With HSE06 with spin–orbit coupling, we obtain for In0.0625Al0.8125Ga0.125As/InP on InP(001) a CBO (second layer − the first layer) of -0.425 eV, a VBO (first layer − the second layer) of 0.161 eV, a calculated band gap E$_g$ of the first layer of 1.649 eV and a calculated band gap E$_g$ of the second layer of 1.384 eV.
Calculations on the In$_{0.75}$Al$_{0.25}$As$_{0.3125}$P$_{0.6875}$/In$_{0.5625}$Al$_{0.1875}$Ga$_{0.25}$As interface, (001) orientation, at the in-plane lattice constant of InP with HSE06 with spin–orbit coupling yield a CBO (second layer − the first layer) of -0.333 eV, a VBO (first layer − the second layer) of -0.291 eV, a calculated band gap E$_g$ of the first layer of 1.51 eV and a calculated band gap E$_g$ of the second layer of 0.882 eV.
With HSE06 with spin–orbit coupling, we obtain for the GaAs/GaAs$_{0.375}$P$_{0.3125}$Sb$_{0.3125}$ interface, (001) orientation, at the in-plane lattice constant of GaAs a CBO (second layer − the first layer) of 0.252 eV, a VBO (first layer − the second layer) of -0.295 eV, a calculated band gap E$_g$ of the first layer of 1.304 eV and a calculated band gap E$_g$ of the second layer of 1.262 eV.
Calculations on the In$_{0.75}$Ga$_{0.25}$As$_{0.5}$Sb$_{0.5}$/Ga$_{0.1875}$Al$_{0.8125}$Sb interface, (001) orientation, at the in-plane lattice constant of InAs with HSE06 with spin–orbit coupling yield a CBO (second layer − the first layer) of 1.016 eV, a VBO (first layer − the second layer) of 0.163 eV, a calculated band gap E$_g$ of the first layer of 0.156 eV and a calculated band gap E$_g$ of the second layer of 1.335 eV.
Calculations on the AlAs/Ga$_{0.375}$Al$_{0.625}$As interface, (001) orientation, at the in-plane lattice constant of GaAs with HSE06 with spin–orbit coupling yield a CBO (second layer − the first layer) of 0.208 eV, a VBO (first layer − the second layer) of -0.225 eV, a calculated band gap E$_g$ of the first layer of 1.971 eV and a calculated band gap E$_g$ of the second layer of 1.955 eV.
Calculations on the ZnTe/Zn$_{0.375}$Cd$_{0.625}$S$_{0.0625}$Se$_{0.9375}$ interface, (001) orientation, at the in-plane lattice constant of ZnTe with HSE06 with spin–orbit coupling yield a CBO (second layer − the first layer) of -1.177 eV, a VBO (first layer − the second layer) of 0.713 eV, a calculated band gap E$_g$ of the first layer of 1.989 eV and a calculated band gap E$_g$ of the second layer of 1.526 eV.
Calculations on the CdTe/Cd$_{0.625}$Zn$_{0.375}$Te interface, (001) orientation, at the in-plane lattice constant of CdTe with HSE06 with spin–orbit coupling yield a CBO (second layer − the first layer) of 0.116 eV, a VBO (first layer − the second layer) of -0.0800 eV, a calculated band gap E$_g$ of the first layer of 1.27 eV and a calculated band gap E$_g$ of the second layer of 1.30 eV.
Calculations on In0.1875Ga0.8125As/Al0.8125Ga0.1875As0.8125P0.1875 on Al0.6875Ga0.3125As(110) with HSE06 with spin–orbit coupling yield a CBO (second layer − the first layer) of 0.289 eV, a VBO (first layer − the second layer) of 0.624 eV, a calculated band gap E$_g$ of the first layer of 1.05 eV and a calculated band gap E$_g$ of the second layer of 1.96 eV.
With HSE06 with spin–orbit coupling, we obtain for AlAs0.25P0.3125Sb0.4375/InP on InP(110) a CBO (second layer − the first layer) of -0.481 eV, a VBO (first layer − the second layer) of 0.380 eV, a calculated band gap E$_g$ of the first layer of 1.486 eV and a calculated band gap E$_g$ of the second layer of 1.384 eV.
Calculations on the Ga$_{0.375}$In$_{0.625}$P/Al$_{0.5}$In$_{0.5}$P interface, (001) orientation, at the in-plane lattice constant of GaAs with HSE06 with spin–orbit coupling yield a CBO (second layer − the first layer) of 0.137 eV, a VBO (first layer − the second layer) of 0.318 eV, a calculated band gap E$_g$ of the first layer of 1.745 eV and a calculated band gap E$_g$ of the second layer of 2.199 eV.
Calculations on the BiLuO3/Sr0.5Ba0.5HfO3 interface, (001) orientation, at the in-plane lattice constant of Sr0.5Ba0.5HfO3 with a dielectric-dependent hybrid with spin–orbit coupling (remark: this method failed a lab check: barrier for electrons) yield a CBO (second layer − the first layer) of 1.249 eV.
With HSE06 with spin–orbit coupling, we obtain for Si0.75Ge0.21875Sn0.03125/Si0.46875Ge0.53125 on Si0.5Ge0.5(001) a CBO (second layer − the first layer) of 0.227 eV, a VBO (first layer − the second layer) of -0.147 eV, a calculated band gap E$_g$ of the first layer of 0.885 eV and a calculated band gap E$_g$ of the second layer of 0.965 eV.
Calculations on the ZnTe$_{0.3125}$S$_{0.6875}$/Hg$_{0.0625}$Zn$_{0.9375}$Se$_{0.9375}$Te$_{0.0625}$ interface, (110) orientation, at the in-plane lattice constant of ZnSe with HSE06 with spin–orbit coupling yield a CBO (second layer − the first layer) of -0.139 eV, a VBO (first layer − the second layer) of 0.144 eV, a calculated band gap E$_g$ of the first layer of 1.96 eV and a calculated band gap E$_g$ of the second layer of 1.97 eV.
With a dielectric-dependent hybrid with spin–orbit coupling, we obtain for the LaScO$_3$/YScO$_3$ interface, (001) orientation, at the in-plane lattice constant of LaScO$_3$ (remark: this method failed a lab check: barrier for electrons) a CBO (second layer − the first layer) of 0.223 eV.
With HSE06 with spin–orbit coupling, we obtain for Si0.625Ge0.375/Si0.1875Ge0.8125 on Si0.75Ge0.25(001) a CBO (second layer − the first layer) of 0.174 eV, a VBO (first layer − the second layer) of -0.458 eV, a calculated band gap E$_g$ of the first layer of 0.976 eV and a calculated band gap E$_g$ of the second layer of 0.692 eV.
Calculations on Zn0.75Mg0.25S0.4375Te0.5625/Cd0.6875Mg0.3125S0.75Te0.25 on InP(001) with HSE06 with spin–orbit coupling yield a CBO (second layer − the first layer) of -0.676 eV, a VBO (first layer − the second layer) of 0.336 eV, a calculated band gap E$_g$ of the first layer of 2.175 eV and a calculated band gap E$_g$ of the second layer of 1.835 eV.
With HSE06 with spin–orbit coupling, we obtain for the Ga$_{0.3125}$In$_{0.6875}$As/InP$_{0.75}$As$_{0.25}$ interface, (001) orientation, at the in-plane lattice constant of In$_{0.625}$Al$_{0.375}$As a CBO (second layer − the first layer) of 0.303 eV, a VBO (first layer − the second layer) of 0.316 eV, a calculated band gap E$_g$ of the first layer of 0.464 eV and a calculated band gap E$_g$ of the second layer of 1.08 eV.
With HSE06 with spin–orbit coupling, we obtain for AlAs0.4375P0.5625/Al0.0625Ga0.9375As0.6875P0.3125 on GaAs(001) a CBO (second layer − the first layer) of 0.350 eV, a VBO (first layer − the second layer) of -0.636 eV, a calculated band gap E$_g$ of the first layer of 1.902 eV and a calculated band gap E$_g$ of the second layer of 1.616 eV.
With HSE06 with spin–orbit coupling, we obtain for the AlSb$_{0.625}$P$_{0.375}$/InP interface, (001) orientation, at the in-plane lattice constant of InP a CBO (second layer − the first layer) of -0.485 eV, a VBO (first layer − the second layer) of 0.486 eV, a calculated band gap E$_g$ of the first layer of 1.38 eV and a calculated band gap E$_g$ of the second layer of 1.38 eV.
With a dielectric-dependent hybrid with spin–orbit coupling, we obtain for the β-Al$_{0.5}$In$_{0.25}$Ga$_{1.25}$O$_3$/β-Ga$_{0.75}$Al$_{1.25}$O$_3$ interface, (010) orientation, at the in-plane lattice constant of β-Ga$_2$O$_3$ a CBO (second layer − the first layer) of 1.043 eV, a calculated band gap E$_g$ of the first layer of 5.172 eV and a calculated band gap E$_g$ of the second layer of 6.367 eV.
With HSE06 with spin–orbit coupling, we obtain for the GaSb$_{0.5625}$As$_{0.4375}$/Cd$_{0.375}$Zn$_{0.625}$Se interface, (110) orientation, at the in-plane lattice constant of InP (remark: this method failed a lab check: barrier for electrons) a CBO (second layer − the first layer) of -0.294 eV.
With HSE06 with spin–orbit coupling, we obtain for the Al$_{0.875}$In$_{0.125}$N/AlN interface, (0001) orientation, at the in-plane lattice constant of Al$_{0.625}$Ga$_{0.375}$N a CBO (second layer − the first layer) of 0.819 eV, a calculated band gap E$_g$ of the first layer of 4.438 eV and a calculated band gap E$_g$ of the second layer of 5.426 eV.
With HSE06 with spin–orbit coupling, we obtain for the AlSb/InSb$_{0.0625}$As$_{0.9375}$ interface, (001) orientation, at the in-plane lattice constant of GaSb a CBO (second layer − the first layer) of -1.387 eV, a VBO (first layer − the second layer) of 0.140 eV, a calculated band gap E$_g$ of the first layer of 1.456 eV and a calculated band gap E$_g$ of the second layer of 0.208 eV.
With HSE06 with spin–orbit coupling, we obtain for the Al$_{0.375}$In$_{0.625}$P/In$_{0.1875}$Al$_{0.125}$Ga$_{0.6875}$As interface, (001) orientation, at the in-plane lattice constant of AlAs a CBO (second layer − the first layer) of -0.365 eV, a VBO (first layer − the second layer) of -0.623 eV, a calculated band gap E$_g$ of the first layer of 2.208 eV and a calculated band gap E$_g$ of the second layer of 1.219 eV.
With HSE06 with spin–orbit coupling, we obtain for In0.9375Ga0.0625P0.25Sb0.75/InAs0.125Sb0.875 on In0.875Al0.125Sb(001) (remark: a layer has next to no gap) a CBO (second layer − the first layer) of 0.043 eV, a VBO (first layer − the second layer) of -0.004 eV, a calculated band gap E$_g$ of the first layer of -0.071 eV and a calculated band gap E$_g$ of the second layer of -0.031 eV.
With HSE06 with spin–orbit coupling, we obtain for the AlAs/Ga0.5625Al0.4375As interface, (001) orientation, at the in-plane lattice constant of Ga0.5625Al0.4375As a CBO (second layer − the first layer) of 0.262 eV, a VBO (first layer − the second layer) of -0.332 eV, a calculated band gap E$_g$ of the first layer of 1.980 eV and a calculated band gap E$_g$ of the second layer of 1.910 eV.
With HSE06 with spin–orbit coupling, we obtain for the CdS/In$_{0.4375}$Al$_{0.375}$Ga$_{0.1875}$As interface, (110) orientation, at the in-plane lattice constant of MgS$_{0.5}$Se$_{0.5}$ (remark: this method failed a lab check: barrier for electrons) a CBO (second layer − the first layer) of 0.484 eV.
Calculations on the PbSn$_{0.5}$Zr$_{0.5}$O$_3$/PbZrO$_3$ interface, (001) orientation, at the in-plane lattice constant of PbZrO$_3$ with a dielectric-dependent hybrid with spin–orbit coupling (remark: this method failed a lab check: barrier for electrons) yield a CBO (second layer − the first layer) of 0.300 eV.
Calculations on the β-Ga$_2$O$_3$/β-AlGaO$_3$ interface, (010) orientation, at the in-plane lattice constant of β-AlGaO$_3$ with a dielectric-dependent hybrid with spin–orbit coupling yield a CBO (second layer − the first layer) of 1.153 eV, a calculated band gap E$_g$ of the first layer of 5.234 eV and a calculated band gap E$_g$ of the second layer of 6.405 eV.
With HSE06 with spin–orbit coupling, we obtain for the Ga0.75In0.25P/Ga0.9375Al0.0625As interface, (110) orientation, at the in-plane lattice constant of Ga0.75In0.25P a CBO (second layer − the first layer) of -0.135 eV, a VBO (first layer − the second layer) of -0.563 eV, a calculated band gap E$_g$ of the first layer of 2.178 eV and a calculated band gap E$_g$ of the second layer of 1.480 eV.
Calculations on the CdSe$_{0.1875}$S$_{0.8125}$/ZnTe$_{0.75}$S$_{0.25}$ interface, (001) orientation, at the in-plane lattice constant of InP with HSE06 with spin–orbit coupling yield a CBO (second layer − the first layer) of 1.020 eV, a VBO (first layer − the second layer) of -1.104 eV, a calculated band gap E$_g$ of the first layer of 1.905 eV and a calculated band gap E$_g$ of the second layer of 1.821 eV.
Calculations on the β-AlGa0.75In0.25O3/β-Ga2O3 interface, (001) orientation, at the in-plane lattice constant of β-AlGa0.75In0.25O3 with a dielectric-dependent hybrid with spin–orbit coupling yield a CBO (second layer − the first layer) of -0.517 eV, a calculated band gap E$_g$ of the first layer of 5.753 eV and a calculated band gap E$_g$ of the second layer of 5.100 eV.